Task: estimate the r²SCAN+rVV10 result for skippenite (Bi2TeSe2) [R-3m].
Answer: ΔEf -0.35 eV atom⁻¹
Measurements on Bi2TeSe2 (R-3m) find a formation enthalpy of -128 kJ/mol, or -0.265 eV/atom.

Task: estimate the a dielectric-dependent hybrid with spin–orbit coupling result for the PbZr0.5Ti0.5O3/LaAl0.25Lu0.75O3 interface on LaInO3(001) (remark: this method failed a lab check: barrier for electrons).
Answer: CBO (second layer relative to the first layer) 2.752 eV

Q: What does r²SCAN+rVV10 give for WSe2 [P-6m2] (1 GPa)?
A: The volume change is -2.405 %.

Task: estimate the r²SCAN with spin–orbit coupling result for rock-salt ScP (remark: The undoped crystal's own electrons and holes change the coefficient by 10 μV/K or more up to 10²¹ per cm³ at 300 K, up to 10²¹ at 600 K and up to 10²¹ at 900 K, and the second set's often at heavier doping and lower temperature too. Those values, of which some even have their sign reversed, hang on the overlap, and on giving electrons and holes the same relaxation time. r2SCAN can close a real gap. HSE06 gives these bands no gap).
Answer: Seebeck coefficient α at 300 K without doping -4 uV/K, Seebeck coefficient α at 600 K without doping -8 uV/K and Seebeck coefficient α at 900 K without doping -11 uV/K